DFT results

MgSr$_{3}$O (space group Pm$\bar{3}$m) / r2SCAN (remark: the crystal is unstable) / energy released on reaction with solid magnesium 0.28 eV per Mg atom
NiCaF$_{6}$ (space group R$\bar{3}$), +3% uniaxial strain along [1-100] / DD-r2SCANH / calculated bandgap 6.71 eV
SnAl$_{2}$FeO$_{6}$ (space group P1) / r2SCAN+U / max. atomic-sphere spin moment m$_{s}$ 3.41 Bohr magnetons
CrW$_{3}$O$_{12}$ (space group Cm) / PBEsol (remark: doubtful: the cells may differ in a second way, such as a distortion that only some of them made, so their differences needn't come from the stated change) / electron effective mass m* 0.61 mₑ
Ta2RuH (space group Immm) / rev-vdW-DF2 / ΔH$_{f}$ -0.12 eV per atom
PtS$_{2}$ (space group R$\bar{3}$m), atomically thin sheet, 1 layer / GW (G0W0@r2SCAN) / calculated lowest direct bandgap 3.415 eV
Nb3VIr4 (space group P2/m) / r2SCAN / elastic stiffness constant C$_{46}$ 38.6 GPa
ScSrS$_{2}$F (space group P4/mmm) / r2SCAN / elastic stiffness constant C$_{11}$ 154 GPa / elastic stiffness constant C$_{12}$ 49.9 GPa / elastic stiffness constant C$_{13}$ 25.7 GPa / elastic stiffness constant C$_{33}$ 196 GPa / elastic stiffness constant C$_{44}$ 31.8 GPa / elastic stiffness constant C$_{66}$ 47.3 GPa